Ru₃Al (Fm3̄m) by MACE-MPA-0 (machine-learned potential) -> cell volume V 222.8 Å³, number of formula units Z 4, volume per atom 13.92 Å³
MnCuAs (P-62m) by DFT-PBE -> cell volume V 134.1 Å³, number of atoms in the cell 9
zinc-blende magnesium oxide by SCAN -> cell volume 93.97 Å³, number of atoms in the cell 8
TaGe (F4̄3m) by DFT (r2SCAN) -> volume of the conventional unit cell 196.5 Å³, number of atoms in the cell 8, volume per atom 24.57 Å³
GdTc4Al8 (I4/mmm) by PBE+U -> unit cell volume (26 atoms) 425.1 Å³
potassium tantalate (Pm3̄m) by SevenNet-0 (machine-learned potential) -> unit cell volume (5 atoms) 65.46 Å³
C₁₀H₁₆N₂O₉S₃ (P1̄) by r2SCAN+rVV10 -> volume of the conventional unit cell 743.2 Å³, number of atoms in the cell 80
AgInAl₃ (I4mm) by DFT-PBEsol -> unit-cell volume 193.0 Å³, number of atoms in the cell 10, volume per atom 19.30 Å³
Na8VBi4 (Fd-3m) by DFT-PBE -> volume of the unit cell 3336 Å³, number of atoms in the cell 104
ZrTa (Cmmm) by DFT-PBEsol -> unit cell volume 77.75 Å³, number of atoms in the cell 4
PrNiH₂ (Cmcm) by DFT (r2SCAN) -> unit-cell volume (16 atoms) 207.0 Å³
Nd2Sb (I4/mmm) by r2SCAN+rVV10 -> volume of the unit cell (Z = 4) 365.5 Å³
alpha-cobalt (P6₃/mmc) by DFT (r2SCAN) -> volume of the conventional unit cell 21.24 Å³, number of atoms in the cell 2, volume per atom 10.62 Å³
TiVSi₂As₂ (P4mm) by DFT (r2SCAN) -> volume of the conventional unit cell 89.76 Å³, number of formula units Z 1
tantalum (Im3̄m) by DFT-PBEsol -> unit cell volume 35.38 Å³, number of atoms in the cell 2, volume per atom 17.69 Å³
Ti₅WCo₄ (P4/mmm) by SevenNet-l3i5 (machine-learned potential) -> unit cell volume 137.7 Å³, number of atoms in the cell 10
MgAl₂ZrO₆ (P3̄m1) by rigid-ion Morse (force field) -> conventional cell volume 106.3 Å³, number of atoms in the cell 10
Rb₃NbO₈ (I4̄2m) by DFT-PBEsol -> unit-cell volume (24 atoms) 395.9 Å³
Na₂Mn₂Ag₃O₆ (P3̄1m) by PBE+U -> cell volume (13 atoms) 171.2 Å³, volume per atom 13.17 Å³
Cs₃RbCl₄ (Im3̄m) by SCAN -> cell volume V 543.3 Å³, number of formula units Z 2
Ni2GeSi (P4/mmm) by DFT-PBE -> volume of the conventional unit cell 50.83 Å³, number of atoms in the cell 4
Fe₂RuS₆ (P3̄) by r2SCAN+rVV10 -> volume of the conventional unit cell (36 atoms) 491.8 Å³
pentaniobium trisilicide (I4/mcm) by LAK -> unit cell volume 529.3 Å³, number of atoms in the cell 32
K2CeMnO4 (P2/m) by r2SCAN+U -> volume of the unit cell (8 atoms) 123.9 Å³, volume per atom 15.49 Å³
Pb₇Si₃C₄ (R3m) by DFT-PBEsol -> unit-cell volume (hexagonal axes, 42 atoms) 906.8 Å³
Sb₂TeS₅ (P2₁/m) by r2SCAN+rVV10 -> conventional cell volume (16 atoms) 449.4 Å³
Hg₅Sn₃ (P4/mmm) by DFT (r2SCAN) -> volume of the unit cell (8 atoms) 203.2 Å³, volume per atom 25.40 Å³
Sn₂In₂Te₅ (Cm) by DFT (r2SCAN) -> cell volume V (Z = 2) 587.3 Å³, volume per atom 32.63 Å³
silicon (P4₂/mnm) by optPBE-vdW -> unit cell volume 281.4 Å³, number of atoms in the cell 12
SrCuPb (P6₃/mmc) by DFT-PBEsol -> unit cell volume (Z = 2) 157.3 Å³
NiSc₂Se₅ (Cm) by r2SCAN+rVV10 -> volume of the unit cell 3086 Å³, number of atoms in the cell 144
CaMg2S3 (C2/c) by DFT-PBEsol -> conventional cell volume 458.1 Å³, number of atoms in the cell 24, volume per atom 19.09 Å³